DFT results

1. Al3As4Sb in P3m1: GGA-PBEsol unit cell volume (Z = 1) 201.3 Å³, volume per atom 25.17 Å³
2. AuKSSe in Pmc21: GGA-PBEsol unit cell volume (Z = 2) 205.0 Å³
3. Pb3SSeSnTe2 in C2: r²SCAN cell volume 1007 Å³, number of formula units Z 4, volume per atom 31.48 Å³
4. Fe13Ir3 in P4/mmm: r²SCAN conventional cell volume (16 atoms) 199.4 Å³, volume per atom 12.46 Å³